| compound | space group | theory | normalized volume derivative of the magnetic moment, (V/M)(dM/dV) | hydrostatic bulk modulus [GPa] | experiment |
|---|---|---|---|---|---|
| Ti₆GaN | R3̄, No. 148 | DFT (r2SCAN) | 4.28 | 137 | - |
| Fe2Co4GaSi | R-3m | DFT (r2SCAN) | 0.29 | 221 | - |
| TiV₂Ga₃ | Cmmm, No. 65 | DFT (r2SCAN) | 2.35 | 121 | - |
| Hf₂MoB₆ | P6/mmm, No. 191 | DFT (r2SCAN) | 2.13 | 267 | - |
| La₆Al₂C | Fm3̄m, No. 225 | DFT (r2SCAN) | 0.72 | 39.6 | - |
| CeZn₃ | Pnma, No. 62 | DFT (r2SCAN) | 0.83 | 62.2 | - |
| Sc₆CrSb₂ | P6̄2m, No. 189 | DFT (r2SCAN) | 0.84 | 68.6 | - |
| BaLa₅Zn₆ | Cmmm, No. 65 | DFT (r2SCAN) | 12.2 | 43.0 | - |
| Zr₂RuGa₃ | P6₃/mmc, No. 194 | DFT (r2SCAN) | 0.93 | 150 | - |
| NiPd₆Zn₅ | Cmmm, No. 65 | DFT (r2SCAN) | 2.15 | 162 | - |
| CuMgCr₄Se₈ | F4̄3m, No. 216 | DFT (r2SCAN) | 0.54 | 74.4 | - |
| V₂Te₃ | C2/m, No. 12 | r2SCAN+rVV10 | 0.60 | 53.7 | - |
| Co₂Nb₉S₆ | P6̄2m, No. 189 | DFT (r2SCAN) | 1.46 | 121 | - |
| CrZn2Ga | P4/mmm | DFT (r2SCAN) | 0.82 | 96.8 | - |
| LaCo₄Ge₄ | I4/m, No. 87 | DFT (r2SCAN) | 1.53 | 114 | - |
| Y₄GaSi₃ | Pmm2, No. 25 | DFT (r2SCAN) | -1.09 | 87.4 | - |
| VCo₂Pt | P4/mmm, No. 123 | DFT (r2SCAN) | 2.41 | 193 | - |
| Hf₂MnZn₆ | P3̄m1, No. 164 | DFT (r2SCAN) | 0.72 | 111 | - |
| hexagonal Laves phase NbFe₂ | - | DFT (r2SCAN) | 1.29 | 172 | - |
| Nb₂FeB₂ | P4/mbm, No. 127 | DFT (r2SCAN) | 1.32 | 246 | - |
| Cu₃MoS₄ | P4̄3m, No. 215 | DFT (r2SCAN) | 0.21 | 40.7 | - |
| V2FeRu3 | P4/mmm | DFT (r2SCAN) | 1.87 | 245 | - |
| Ni₅Pt | Cmmm, No. 65 | DFT (r2SCAN) | 1.03 | 221 | - |
| NbS2 | Cmcm | r2SCAN+rVV10 | 0.79 | 35.8 | NbS2 (phase not stated): bulk modulus = 57 GPa |
| Sc₂AuAl₃ | R3̄m, No. 166 | DFT (r2SCAN) | 0.53 | 107 | - |
| Sr₃RuO₆ | R3̄, No. 148 | DFT (r2SCAN) | 0.06 | 98.9 | - |
| Hf₂MnAl₃ | R3̄m, No. 166 | DFT (r2SCAN) | 0.92 | 121 | - |
| FeNi₂Ir | P4/mmm, No. 123 | DFT (r2SCAN) | 0.70 | 233 | - |
| BaCoRuGe₂ | I4̄m2, No. 119 | DFT (r2SCAN) | 15.9 | 58.8 | - |
| Ir2O5 | C2/c | DFT (r2SCAN) | 3.03 | 189 | - |
| La₆Mg₂Ag | C2/m, No. 12 | DFT (r2SCAN) | 6.23 | 27.0 | - |
| HfZrFeCu | F4̄3m, No. 216 | DFT (r2SCAN) | 2.42 | 132 | - |